formula & symmetry & case & observed & theory & result \\
\hline
Hf3MoAl8 & R3m & - & - & r2SCAN meta-GGA & mean interband ε″ (800–2500 nm) 39 \\
LiNbO3-type MgSiO₃ & - & at 1.5 GPa & MgSiO3 (enstatite, Pbca) at ambient pressure: band gap = 8.8 eV (300 K, normal-incidence specular reflectance) & HSE06 hybrid DFT & calculated VBM–CBM gap 7.61 eV \\